[r²SCAN] tetragonal Zr9Ni11 (I4/m): density ρ = 7.68 g cm⁻³
[r²SCAN] Rb2AsCl5 (I4mm): density ρ = 2.802 g cm⁻³, ⟨d_NN⟩ = 2.665 Å, a = 7.506 Å, c-axis lattice parameter = 8.901 Å, average Cl-site bond length (first coordination sphere) = 2.439 Å
[r²SCAN] tetragonal PbSi4C5 (I-4m2): density ρ = 5.405 g cm⁻³, ⟨d_NN⟩ = 1.933 Å, a = 3.191 Å, c-axis lattice parameter = 22.90 Å, ⟨d⟩ from the Pb site to its 4 NNs = 2.211 Å
[r²SCAN] amorphous Co80Fe10P10 (remark: a learned potential made the glass): density ρ = 8.363 g cm⁻³, mean coordination = 12.44, average bond length d_avg = 2.510 Å, formation energy per atom (E_form) = -0.007 eV per atom
[r2SCAN+rVV10] orthorhombic ErGa (Cmcm): density ρ = 8.70 g cm⁻³, ΔE vs. competing phases = -43 meV per atom, density of states at the Fermi energy = 0.53 per eV per atom